DFT results

Q: What does DFT-HSE06 give for the (100) surface of NaLaNiWO6 [P21/m] (ending in 2 O over O and LaNiW, from the bulk band edges)?
A: The surface electron affinity is 2.81 eV.

Task: estimate the r2SCAN+rVV10 result for Ba2ScInS5(100) surface [Cmc2_1] (terminated by Ba2ScInS5 over Ba2ScInS5, from the bulk band edges).
Answer: surface electron affinity 2.98 eV

Task: estimate the DFT-r2SCAN result for CaNb2O3(PO4)2(010) surface [C2/c] (terminated by 2 O over 2 O, from the bulk band edges).
Answer: surface electron affinity 5.45 eV

Task: estimate the DFT-HSE06 result for AgRh(SO4)2(110) surface [C2/m] (terminated by half a plane of O over S, half a plane of O and 2 O, from the bulk band edges).
Answer: surface electron affinity 6.66 eV

Task: estimate the DFT-r2SCAN result for HgGa4Sb4Te(11-20) surface [R3m] (slab thickness = 8.7 Å).
Answer: surface electron affinity 4.04 eV

Q: What does r2SCAN+rVV10 give for Sr5SeS4(101) surface [C2/m] (terminated by Sr5SeS4 over Sr5SeS4, from the bulk band edges)?
A: The surface electron affinity is 2.05 eV.

Q: What does r2SCAN+rVV10 give for C14H18Cu2N2O14(01-1) surface [P-1] (terminated by H (out of HO) over HO, 2 H, 2 H, O (out of HO) and H, from the bulk band edges)?
A: The surface electron affinity is 4.35 eV.

Q: What does DFT-r2SCAN give for magnesium heptaboride(110) surface [Imma] (terminated by Mg over 2 B, from the bulk band edges)?
A: The surface electron affinity is 3.14 eV.

Q: What does DFT-r2SCAN give for Cd4OS3(010) surface [Pmn2_1] (terminated by Cd2S2 over CdO, from the bulk band edges)?
A: The surface electron affinity is 5.27 eV.

Task: estimate the HSEsol result for α-ruthenium tetraphosphide(010) surface [P2_1/c] (slab thickness = 7.0 Å).
Answer: surface electron affinity 4.92 eV

Task: estimate the DFT-r2SCAN result for InGa7As8(110) surface [F-43m] (terminated by Ga4As4 over InGa3As4, from the bulk band edges).
Answer: surface electron affinity 4.44 eV

Task: estimate the DFT-HSE06 result for the (01-1) surface of Gd2Si2O7 [P-1] (ending in 3 O over O, from the bulk band edges).
Answer: surface electron affinity 1.94 eV

Task: estimate the DFT-HSE06 result for AgVTeO5(011) surface [P2_1/c] (terminated by AgO over Te and O, from the bulk band edges).
Answer: surface electron affinity 2.71 eV

Q: What does DFT-r2SCAN give for the (100) surface of Ag2CdSiS4 [I-42m] (11.0 Å film)?
A: The surface electron affinity is 4.92 eV.

Task: estimate the DFT-r2SCAN result for rhombohedral boron carbide(0001) surface (terminated by half a plane of C over 3 B, from the bulk band edges).
Answer: surface electron affinity 4.43 eV

Task: estimate the DFT-HSE06 result for copper(III) oxide(0001) surface [R-3c] (terminated by Cu over 3 O, from the bulk band edges).
Answer: surface electron affinity 5.33 eV

Q: What does WC give for Cl substituting for O (site 1 of 3) in a sheet of SnI2O6F2 (site fraction 1/18) (remark: doubtful)?
A: The electron affinity is 5.53 eV.

Task: estimate the MS2 result for calcium pyrotantalate(110) surface [C2/m] (slab thickness = 16.3 Å).
Answer: surface electron affinity 2.28 eV

Q: What does rVV10 give for an ultrathin sheet of SbBO3 [P-1] (2-layer stack)?
A: The surface electron affinity is 2.88 eV.

Q: What does DFT-HSE06 give for the (001) surface of Sr3Al2O6 [I4/mmm] (ending in O over Sr, from the bulk band edges)?
A: The surface electron affinity is 0.77 eV.

Q: What does r2SCAN+U give for Y3WO7(001) surface [C222_1] (terminated by 2 O over YW, from the bulk band edges)?
A: The surface electron affinity is 3.08 eV.

Task: estimate the r2SCAN+rVV10 result for Hg3ZrS2Cl6(001) surface [P2_1/c] (terminated by Hg over SCl, from the bulk band edges).
Answer: surface electron affinity 4.10 eV

Task: estimate the DFT-HSE06 result for CsLiPbSe2(010) surface [C2/m] (slab thickness = 9.0 Å).
Answer: surface electron affinity 1.41 eV

Task: estimate the DFT-HSE06 result for KOH·4H2O(100) surface [P2_1/c] (terminated by H over OH2, from the bulk band edges).
Answer: surface electron affinity -0.11 eV

Task: estimate the r2SCAN+rVV10 result for cesium tetrabromozincate(001) surface [Pnma] (terminated by Cs over 2 Br, from the bulk band edges).
Answer: surface electron affinity 1.69 eV

Q: What does DFT-HSE06 give for Sm2OS2(001) surface [P2_1/c] (terminated by S over S and O, from the bulk band edges) (remark: 4f levels left out)?
A: The surface electron affinity is 3.29 eV.

Q: What does DFT-r2SCAN give for the (010) surface of Eu2W3O12 [C2/c] (ending in 4 O over 2 O, from the bulk band edges)?
A: The surface electron affinity is 7.31 eV.

Task: estimate the DFT-r2SCAN result for the (20-1) surface of monoclinic NiP2 [C2/c] (ending in P over Ni, from the bulk band edges).
Answer: surface electron affinity 4.83 eV

Q: What does DFT-r2SCAN give for the (010) surface of Sr2YSbO6 [P21/c] (ending in O over O and SrO, from the bulk band edges)?
A: The surface electron affinity is 1.82 eV.

Q: What does DFT-r2SCAN give for Zn2SnSiP4(110) surface [I-4] (terminated by P over ZnSi, from the bulk band edges)?
A: The surface electron affinity is 4.19 eV.

Task: estimate the r2SCAN+SOC result for PdAgF4(001) surface [P2_1/c] (slab thickness = 11.2 Å).
Answer: surface electron affinity 6.66 eV

Task: estimate the DFT-HSE06 result for perovskite cesium cadmium fluoride(100) surface (terminated by CsF over CdF2, from the bulk band edges).
Answer: surface electron affinity 1.48 eV